- triclinic AgCl₆Sn₂Tl in P1: r2SCAN+rVV10 ΔE_f -1.08 eV per atom
- cubic AuCu₇ in Fm3̄m: r2SCAN+rVV10 ΔE_f 0.01 eV per atom
- triclinic CuLiO₉P₃ in P1̄: r²SCAN ΔE_f -2.15 eV per atom
- NiRhZn6 in Fmmm: r²SCAN ΔE_f -0.20 eV per atom
- tetragonal AsLiMn in P4/nmm: revTPSS (remark: not the ground state) ΔE_f -0.35 eV per atom
- trigonal Cl₆PbSbTl in P3̄1c: r2SCAN+rVV10 ΔE_f -1.18 eV per atom
- monoclinic AsPSb₂Sc₄ in P2/m: PBEsol ΔE_f -1.22 eV per atom
- tetragonal H₈I₆N₂Re in P4/mnc: r2SCAN+rVV10 ΔE_f -0.36 eV per atom
- cubic O₇P₂Si in Pa3̄: r2SCANh ΔE_f -2.50 eV per atom
- tetragonal AgO₅TiV in I4/mmm: r²SCAN ΔE_f -2.22 eV per atom
- trigonal Co₄FeMn in P3m1: r²SCAN ΔE_f -0.14 eV per atom
- ZnBeS2 in I-42d: r2SCAN+rVV10 ΔE_f -1.09 eV per atom
- tetragonal Co₂FeZn in P4/mmm: PET-OMat-S (machine-learned potential) ΔE_f -0.01 eV per atom
- orthorhombic Ga₂IrLa in Cmcm: PBEsol ΔE_f -0.71 eV per atom
- GaAl3Sb3As in R3m: r²SCAN ΔE_f -0.32 eV per atom
- KZn2AsH2 in P21/m: r²SCAN ΔE_f -0.26 eV per atom